Calculated properties

We ran r2SCAN meta-GGA on TbRhTl (P-62m) and found that its unit cell volume (9 atoms) is 194.0 Å³.

When Ba2BiNbO6 (Pmm2) is calculated with MACE-MPA-0 (machine-learned potential), the unit cell volume is 182.3 Å³ and the number of formula units Z is 1.

We ran r2SCAN+rVV10 on Li3BaCuSe3 (Pmma) and found that its unit cell volume is 322.9 Å³ and its number of atoms in the cell is 16.

We ran r2SCAN+rVV10 on tetragonal Cu₂Se (P42₁2) and found that its unit cell volume (Z = 2) is 107.2 Å³ and its volume per atom is 17.87 Å³.